Computed values

crystal & symmetry & method & result \\
\hline
Fr2NaRh3F12 (francium sodium rhodium fluoride) & R-3m & r²SCAN & volume of the unit cell (hexagonal axes, 54 atoms) 902.3 Å³; volume per atom 16.71 Å³ \\
rutile germanium oxide & P4_2/mnm & SOGGA11 & unit cell volume (6 atoms) 57.17 Å³ \\
In2AlN3 (indium aluminum nitride) & I-4m2 & PBE & cell volume 168.3 Å³; number of formula units Z 2 \\
In4SSe2Te & Fmm2 & LDA & unit cell volume (32 atoms) 833.9 Å³; volume per atom 26.06 Å³ \\
L12 Fe3Ga & - & PBEsol & unit-cell volume 47.36 Å³; number of formula units Z 1; volume per atom 11.84 Å³ \\
1T-TaS2 & P-3m1 & vdW-DF-cx & volume of the conventional unit cell (3 atoms) 56.13 Å³; volume per atom 18.71 Å³ \\
LaIr3P2 (lanthanum iridium phosphide) & C2/m & r²SCAN & volume of the unit cell (Z = 6) 592.6 Å³; volume per atom 16.46 Å³ \\
Be2Pb2As3P & R3m & PBEsol & unit cell volume (hexagonal axes, 24 atoms) 540.4 Å³; volume per atom 22.52 Å³ \\
AsEuISr & R3m & PBEsol & unit cell volume (hexagonal axes, 12 atoms) 390.8 Å³ \\
Mg2AuCd intermetallic & Fm-3m & PBEsol & unit cell volume 296.0 Å³; number of formula units Z 4 \\
TiP-type AsHf & - & rVV10 & cell volume (Z = 4) 164.4 Å³; volume per atom 20.55 Å³ \\
WSTe & Cm & rVV10 & volume of the conventional unit cell (Z = 4) 269.2 Å³ \\
SiGe4 & R-3m & PBEsol & cell volume (hexagonal axes) 665.2 Å³; number of formula units Z 6 \\
RbInH2 & Cmcm & r²SCAN & cell volume V (Z = 4) 380.8 Å³ \\
Al4AsNP2 & Pm & PBEsol & unit cell volume (Z = 1) 143.4 Å³ \\
SiSeO & P31 & PET-MAD-S 1.6 (machine-learned potential) & unit cell volume 175.0 Å³; number of atoms in the cell 9 \\